HSE06 predicts that thortveitite-type indium pyrosilicate has a net magnetization of 0.00 μ_B/atom.
r2SCAN gives rhombohedral BaGaF6 (R-3m) a shear modulus of elasticity of 12.8 GPa, a Young's modulus of elasticity of 36.0 GPa, a Poisson ratio (ν) of 0.40, a D_calc of 4.72 g/cc, an incompressibility K of 60.8 GPa and a universal anisotropy index (5G_V/GR + KV/KR − 6) of 11.
r2SCAN predicts that Au5Ga (P21/m) (remark: elastically unstable) has a D_calc of 16.7 g/cc.
r2SCAN gives the (10-1) surface of Sc3AsTe (P21/m) (ending in Te over Sc) a direction-averaged surface stress (tensile positive) of 0.9 N/m.
r2SCAN gives YIr2In7 (I4/mmm) a formation energy per atom of -0.41 eV/atom.
HSE06 predicts that triclinic C24H34N4O6 (P-1) has a computed E_gap of 4.37 eV.
HSE06+D3 predicts that monoclinic Sc6S2Se2Te5 (C2/m) (pressure: 0.5 GPa) has a unit cell dimension a of 20.50 Å, a unit-cell parameter b of 3.952 Å, a c lattice constant of 10.28 Å, a D_calc of 4.653 g/cc, a mean distance to the closest neighbouring atom of 2.679 Å and a minimum first-shell coordination distance d_min of Sc of 2.449 Å.
PBEsol gives tetragonal Mg3VRh4 (P4/mmm) a lowest optical-branch frequency at the BZ center (negative for an imaginary mode) of 85.38 cm-1.
r2SCAN gives rhombohedral BaSb2B2O7 (R32) (T/K = 300) a frequency at which the normalised accumulated lattice thermal conductivity for 100 nm crystallites reaches 50% of 61 cm-1.
r2SCAN gives orthorhombic Nd3SbO7 (Cmcm) a phonon contribution to the Helmholtz free energy (T = 50 K) of 59 meV per atom, a phonon contribution to the Helmholtz free energy (T = 100 K) of 57 meV per atom, a phonon contribution to the Helmholtz free energy (T = 200 K) of 46 meV per atom, a phonon contribution to the Helmholtz free energy (T = 298 K) of 27 meV per atom, a phonon contribution to the Helmholtz free energy (T = 600 K) of -68 meV per atom and a phonon contribution to the Helmholtz free energy (T = 1000 K) of -251 meV per atom.
r²SCAN+U gives rhombohedral NiCr15O24 (R3) a nickel 3d density of states at the Fermi energy per eV per nickel atom of 0.77, a chromium 3d density of states at the Fermi energy per eV per chromium atom of 0.31 and an oxygen 2p density of states at the Fermi energy per eV per oxygen atom of 0.19.
r²SCAN+rVV10, without spin-orbit coupling, over all directions gives orthorhombic SrY2Se4 (Pnma) an effective mass of electrons of 0.53 m_e.